| crystal | symmetry | method | result |
|---|---|---|---|
| Mn<sub>3</sub>CuN | P-4m2 | DFT (PBEsol) | net magnetic moment 0.0 μB/atom |
| Ba<sub>2</sub>Pt<sub>3</sub>AgIn<sub>4</sub> | P-4m2 | DFT (r2SCAN) | resistivity times mean free path along worst axis 33.9 ×10⁻¹⁶ Ω m² |